Computed values

Calculations on CsPbH₃F₆ (R-3) with r2SCAN shifted to the HSE06 gap yield an absorption threshold for vertical transitions at α = 1 μm⁻¹ of 6.84 eV, a computed E_onset − Eg of 0.13 eV, an absorption threshold for vertical transitions at α = 10 μm⁻¹ of 6.84 eV, a direct absorption coefficient at 589 nm of 0.00 per μm and a photovoltaic efficiency limit of a 0.5 μm film from direct optical transitions of 0.0 %. Calculations on CaBa₃P₂Cl₂ (Cm) with r2SCAN+rVV10 yield an electron effective mass of 0.50 mₑ.